Computed values

With r2SCAN+rVV10, we obtain for C13H10Cl2N2PdS [P-1] a N 2p orbital occupancy per atom of 3.1, a centroid of the occupied N 2p PDOS (E_VBM = 0) of -5.21 eV, a H 1s orbital occupancy per atom of 0.7, a centroid of the occupied H 1s PDOS (E_VBM = 0) of -5.94 eV, a Pd 4d orbital occupancy per atom of 8.8 and a centroid of the occupied Pd 4d PDOS (E_VBM = 0) of -1.94 eV.

Calculations on SnI2O6F2 [P2_1, No. 4] with r2SCAN+rVV10 yield a Sn-projected mean phonon frequency of 207 cm^-1, an I-projected mean phonon frequency of 204 cm^-1, an O-projected mean phonon frequency of 434 cm^-1 and a F-projected mean phonon frequency of 285 cm^-1.

With r2SCAN+rVV10, we obtain for a Re(0001) coating on B-ended TiB2(0001) a work of interfacial separation per unit area of 5.34 J/m2, a Wad (capped at 2γ_metal) of 5.34 J/m2, an equilibrium contact angle of 48 deg and an interfacial distance of 1.92 Å.

Calculations on Ag7Mn [Fm-3m, No. 225] with DFT-r2SCAN yield a shear modulus of 29.9 GPa, a Young's modulus E of 81.7 GPa, a negative ratio of transverse to axial strain of 0.37, a calculated density of 9.79 g cm⁻³, an incompressibility K of 101 GPa and an AU of 1.5.

Calculations on Rh9CoMg2 [P4/mmm, No. 123] with DFT-r2SCAN yield a bare plasma frequency ωpl of 4.30 eV, an rms Fermi velocity ⟨v_F²⟩^(1/2) of 3.35 ×10⁵ m/s, a product of resistivity and mean free path of 9.75 ×10⁻¹⁶ Ω m², a lowest plasma frequency ωp of 3.05 eV, a plasma frequency along the direction where it is highest of 4.80 eV and a product of resistivity and electron mean free path along the most favourable axis of 7.83 ×10⁻¹⁶ Ω m².

As measured, CoTe2 (marcasite, Pnnm) has a density of 8 g/cm³ (from X-ray cell). Calculations on 1T-CoTe2 with r2SCAN+rVV10 yield a shear modulus of 24.7 GPa, a Young's modulus E of 64.3 GPa, a negative ratio of transverse to axial strain of 0.30, a calculated density of 7.74 g cm⁻³, an incompressibility K of 47.5 GPa and an AU of 2.0.

With r2SCAN shifted to the HSE06 gap, we obtain for PdSi3P4 [I-42m] a refractive index in the long-wavelength limit of 3.84, a clamped-ion dielectric permittivity ε(∞) of 14.7, a refractive index n (λ = 589 nm) of 4.81, a long-wavelength birefringence of 0.168, a birefringence at 589 nm of 0.571 and an energy at which direct absorption first reaches 1 per micrometre of 1.46 eV.

Calculations on CaCdZn2S4 [Amm2] with DD-r2SCANH yield a computed band gap of 3.4 eV.